Computed values

compound & space group & case & method & remark & result \\
\hline
Sr₂Pd₄ZnP₃ & P4̄m2 & - & DFT-PBEsol & - & density of electronic states g(E) within roughly 0.4 eV on either side of the Fermi level 0.468 states/eV per atom \\
AgAuC₂O₆ & R3̄ & 1 + 1 superlattice & DFT-PBEsol & doubtful: the average over energy may be far from the value at the Fermi level itself, and can even change the other way & density of electronic states g(E) within roughly 0.4 eV on either side of the Fermi level 0.495 states/eV per atom \\
NiAgAl₃ & I4mm & In substituting for Al (next to 4 Ag and 8 Al), 1 in 15 & DFT-r2SCAN & - & density of electronic states g(E) within roughly 0.4 eV on either side of the Fermi level 0.392 states/eV per atom \\
Mg₅Sc₆Al & Cmmm & neutral H interstitial, 36-atom cell & MS-PBEl & - & density of electronic states g(E) within roughly 0.4 eV on either side of the Fermi level 0.832 states/eV per atom \\
Hf₃Ta₂S₂Se₈ & Cm & neutral Ta vacancy (next to 1 S and 5 Se), 30-atom cell & MS-PBEl & - & density of electronic states g(E) within roughly 0.4 eV on either side of the Fermi level 0.252 states/eV per atom \\
Ni₁₂AlSi₃ & P4/mmm & +4.5% uniaxial strain along [001], other dimensions held & DFT-HSE06 & - & density of electronic states g(E) within roughly 0.4 eV on either side of the Fermi level 0.530 states/eV per atom; strain energy 17.95 meV/atom; stress along the uniaxial loading direction (positive for tension) 12.02 GPa \\
RuRhNiAl3 & P4mm & Pb substituting for Al (next to 6 Al, 4 Ni and 4 Ru), 16.7% Pb & DFT (LDA) & - & density of electronic states g(E) within roughly 0.4 eV on either side of the Fermi level 0.365 states/eV per atom \\
Mg₂PtGaO₆ & R3 & neutral O vacancy (site 1 of 2), 40-atom cell & DFT-PBEsol & - & density of electronic states g(E) within roughly 0.4 eV on either side of the Fermi level 0.399 states/eV per atom \\
Au₆ZnGa & Fmmm & - & vdW-DF3-opt2 & - & density of electronic states g(E) within roughly 0.4 eV on either side of the Fermi level 0.284 states/eV per atom \\
Y₃IrCuNiAl₃ & P6̄2m & - & DFT-r2SCAN & - & density of electronic states g(E) within roughly 0.4 eV on either side of the Fermi level 0.740 states/eV per atom; energy relative to the ordered P6̄ structure -1.226 meV/atom \\
RhPtNiGa & F4̄3m & Cu substituting for Pt, 1 in 8 & DFT-r2SCAN & - & density of electronic states g(E) within roughly 0.4 eV on either side of the Fermi level 0.658 states/eV per atom; spin polarisation of the electronic states near the Fermi level -56.49 %; net μ_spin per cell 8.467 μB; maximum local spin moment 0.900 μB \\
Mn₂Ni₃Ge & P6₃/mmc & - & DFT-r2SCAN & - & density of electronic states g(E) within roughly 0.4 eV on either side of the Fermi level 0.484 states/eV per atom; spin polarisation of the electronic states near the Fermi level -9.04 %; GH 76.46 GPa; E_VRH 197.6 GPa; elastic stiffness coefficient c11 272.5 GPa; elastic stiffness coefficient c12 87.20 GPa \\
ordered Hf₀.₅Zr₀.₅Cr₂ & F4̄3m & vanadium substituting for Cr, 1 in 16 & DFT-HSE06 & - & density of electronic states g(E) within roughly 0.4 eV on either side of the Fermi level 0.535 states/eV per atom \\
Y2Sc2In2O & I4/mmm & W substituting for Sc, 10% W & DFT (LDA) & doubtful: the average over energy may be far from the value at the Fermi level itself, and can even change the other way & density of electronic states g(E) within roughly 0.4 eV on either side of the Fermi level 0.608 states/eV per atom \\
TaWV₂S₈ & Pmm2 & +2.4% biaxial strain in the (010) plane & TM & - & density of electronic states g(E) within roughly 0.4 eV on either side of the Fermi level 0.416 states/eV per atom; spin polarisation of the electronic states near the Fermi level -17.08 %; maximum local spin moment 1.171 μB \\
Ni₂Au₃CuSn₆ & P3̄m1 & - & DFT-PBEsol & - & density of electronic states g(E) within roughly 0.4 eV on either side of the Fermi level 0.396 states/eV per atom \\